[HSE06+D3] matlockite-type calcium hydride bromide: net moment per formula unit = 0.00 μB
[r²SCAN+U] ZnCo4SiO8 in Imm2, orthorhombic: net moment per formula unit = 0.00 μB
[HSE12] GdCuGa3 in I4mm, tetragonal: net moment per formula unit = 7.13 μB
[r²SCAN+rVV10] LiCu3Se2 in C2/m, monoclinic: net moment per formula unit = 0.00 μB
[r2SCAN meta-GGA] Ba3Mg4Sn4 in Immm, orthorhombic: net moment per formula unit = 0.00 μB
[r2SCAN meta-GGA] TaMn2Pt9 in P4/mmm, tetragonal: net moment per formula unit = 9.83 μB
[r²SCAN+rVV10] LiOH in P-3m1: net moment per formula unit = 0.00 μB
[r2SCAN meta-GGA] Ti6GaC5Sb in P-6m2, hexagonal: net moment per formula unit = 0.00 μB
[r²SCAN+rVV10] Ag2InBSe4 in I-4, tetragonal: net moment per formula unit = 0.00 μB
[r²SCAN+U] CoHfO3 in R-3, rhombohedral: net moment per formula unit = 0.00 μB
[DFT (PBEsol)] CoNi2Pd2Cu3 in P4mm, tetragonal (remark: another spin order may be lower): net moment per formula unit = 3.16 μB
[r²SCAN+U] ZrTiO3 in Cc (remark: the magnetic order is undecided): net moment per formula unit = 0.5 μB
[HSE06 hybrid DFT] HfVO4 in P-42_1m, tetragonal (remark: another spin order may be lower): net moment per formula unit = 1.00 μB
[r2SCAN meta-GGA] LiCr3Ag4O8 in R-3m, rhombohedral (remark: another spin order may be lower): net moment per formula unit = 6.99 μB
[r²SCAN+rVV10] Li3Cu2Zn4 in P-3m1, trigonal: net moment per formula unit = 0.00 μB
[r²SCAN+rVV10] CsRbHf4Zr4N10 in P2/m: net moment per formula unit = 0.00 μB
[r2SCAN meta-GGA] K2BP2O8 in I-42d, tetragonal: net moment per formula unit = 1.00 μB
[r²SCAN+rVV10] CuCd4Zn3Sn8Sb16 in I-4, tetragonal: net moment per formula unit = 0.00 μB
[r2SCAN meta-GGA] Sc5Ga3 in Cmmm, orthorhombic: net moment per formula unit = 0.00 μB
[r2SCAN meta-GGA] Li3Nb12O31 in Pm, monoclinic: net moment per formula unit = 0.00 μB
[r2SCAN meta-GGA] Sc2MnCo in Fm-3m, cubic: net moment per formula unit = 4.0 μB
[r²SCAN+rVV10] Cs3Ge3BrCl8 in Cm, monoclinic: net moment per formula unit = 0.00 μB
[DFT (PBE)] Fe6PbBi in P-6m2, hexagonal (remark: another spin order may be lower): net moment per formula unit = 15.05 μB
[r2SCAN meta-GGA] CsTaMoReTe3 in P2_1/m, monoclinic: net moment per formula unit = 0.00 μB
[r2SCAN meta-GGA] gamma-CuTi-type TiAg: net moment per formula unit = 0.00 μB
[r2SCAN meta-GGA] CaMg5Bi3 in Amm2, orthorhombic: net moment per formula unit = 0.00 μB
[r²SCAN+U] ferrous tungstate in Pc, monoclinic (remark: the magnetic order is undecided): net moment per formula unit = 4.00 μB
[HSE06 hybrid DFT] Fe2Co5Si in Pbam: net moment per formula unit = 14.21 μB
[r²SCAN+U] V5O12 in P2_1/c, monoclinic (remark: the magnetic order is undecided): net moment per formula unit = 1.00 μB
[r2SCAN meta-GGA] FePt3 in I4/mmm, tetragonal: net moment per formula unit = 4.29 μB
[DFT (PBEsol)] Sr12Co5FeGa6As6O18 in C222, orthorhombic (remark: the magnetic order is undecided): net moment per formula unit = 1.18 μB
[HSE06 hybrid DFT] BaGdO2 in C2/m, monoclinic (remark: another spin order may be lower): net moment per formula unit = 7.03 μB